* CaS₂Se₂Sn₃ (space group P4/mmm, tetragonal): PET-OMAD-S (machine-learned potential) volume of the unit cell 198.5 Å³, number of formula units Z 1
* Cr₂Hf₃Si₄Ti (space group Amm2, orthorhombic): DFT (r2SCAN) volume of the unit cell 309.1 Å³, number of atoms in the cell 20
* FeNi (space group Pm-3m): DFT (r2SCAN) volume of the unit cell 22.94 Å³, number of formula units Z 1, volume per atom 11.47 Å³
* Co₂RhZr₈ (space group C2/m, monoclinic): DFT (r2SCAN) volume of the unit cell (Z = 2) 435.4 Å³
* CdS₂SeZn₂ (space group R3m, rhombohedral): DFT (r2SCAN) volume of the unit cell (hexagonal axes) 403.2 Å³, number of formula units Z 3
* MgMn₄Te₅ (space group P4/nmm, tetragonal): DFT (r2SCAN) volume of the unit cell 595.0 Å³, number of atoms in the cell 20
* Sc3ZrC3 (space group R3c): r²SCAN+rVV10 volume of the unit cell (hexagonal axes, 42 atoms) 561.1 Å³
* Mg3ZnO4 (space group P4/mmm): DFT (PBE) volume of the unit cell 77.98 Å³, number of formula units Z 1
* Sc3MgGa2 (space group P4/mmm): GAM volume of the unit cell 120.5 Å³, number of formula units Z 1
* HfN₇V₂Zr₄ (space group Cm, monoclinic): PET-MAD-S 1.6 (machine-learned potential) volume of the unit cell 312.6 Å³, number of formula units Z 2
* Ga4PBi3 (space group P-43m): PET-MAD-S 1.6 (machine-learned potential) volume of the unit cell (8 atoms) 230.6 Å³
* Al₉Co₃Nd₂ (space group Cmcm, orthorhombic): DFT (r2SCAN) volume of the unit cell (Z = 4) 902.2 Å³, volume per atom 16.11 Å³
* MgCd2ZnTe4 (space group I-4): PET-MAD-S 1.6 (machine-learned potential) volume of the unit cell 527.7 Å³, number of formula units Z 2, volume per atom 32.98 Å³
* Ta₆W (space group C2/m, monoclinic): EAM (force field) volume of the unit cell 247.1 Å³, number of atoms in the cell 14
* Ge₄STe₃ (space group Pm, monoclinic): DFT-LDA volume of the unit cell 196.7 Å³, number of formula units Z 1
* LaPdPt₄ (space group Cmmm, orthorhombic): DFT (PBEsol) volume of the unit cell (12 atoms) 218.6 Å³, volume per atom 18.22 Å³